Computed values

At the DFT-PBE level, MnTe2 (Pa-3) shows a unit cell volume (Z = 4) of 290.2 Å³. At the PET-OMAD-S (machine-learned potential) level, orthorhombic Ga5Sb2AsTe3 (Pmm2, No. 25) shows a unit cell volume of 313.5 Å³, a number of atoms in the cell of 11 and a volume per atom of 28.50 Å³. According to DFT-PBEsol, InN (indium nitride) has a unit cell volume (4 atoms) of 61.90 Å³. At the r2SCAN+U level, cubic LiTl2MoF6 (Fm-3m, No. 225) shows a unit cell volume (Z = 4) of 584.4 Å³. At the MACE-MPA-0+D3(BJ) (machine-learned potential) level, LaLuO3 (Pnma) shows a unit cell volume (20 atoms) of 286.8 Å³ and a volume per atom of 14.34 Å³. According to DFT (r2SCAN), orthorhombic GaAl2B2P4N (Imm2, No. 44) has a unit cell volume (Z = 2) of 295.0 Å³ and a volume per atom of 14.75 Å³. According to DFT-PBEsol, Nb6MoNi5 (Immm) has a unit cell volume of 346.9 Å³, a number of atoms in the cell of 24 and a volume per atom of 14.46 Å³. According to MACE-MPA-0 (machine-learned potential), monoclinic Mg4In4Ga (Cm, No. 8) has a unit cell volume of 421.2 Å³ and a number of formula units Z of 2. At the r2SCAN+rVV10 level, tetragonal Ag2HgGeTe4 (I-4, No. 82) shows a unit cell volume (Z = 2) of 507.0 Å³ and a volume per atom of 31.69 Å³. At the SevenNet-0 (machine-learned potential) level, trigonal ZnCd5S6 (P31m, No. 157) shows a unit cell volume of 302.1 Å³ and a number of formula units Z of 1. At the DFT-PBEsol level, monoclinic Mg2PbZnTe4 (Cm, No. 8) shows a unit cell volume (16 atoms) of 513.1 Å³. According to DFT (r2SCAN), tetragonal Fe6Cu3PdNi2 (P4/mmm, No. 123) has a unit cell volume (Z = 1) of 143.2 Å³. According to hybrid DFT (HSE06), rhombohedral BaSrSbCl (R3m, No. 160) has a unit cell volume (hexagonal axes) of 456.1 Å³, a number of formula units Z of 3 and a volume per atom of 38.01 Å³. According to PET-MAD-S 1.6 (machine-learned potential), cubic TiOs2Pb (Fm-3m, No. 225) has a unit cell volume (Z = 4) of 261.8 Å³ and a volume per atom of 16.36 Å³. According to PET-OMAD-S (machine-learned potential), orthorhombic TiTaSiGe (Pmm2, No. 25) has a unit cell volume (Z = 2) of 124.7 Å³. According to vdW-DF3-opt2, monoclinic NaAs4O6Cl (Cm, No. 8) has a unit cell volume (24 atoms) of 412.1 Å³.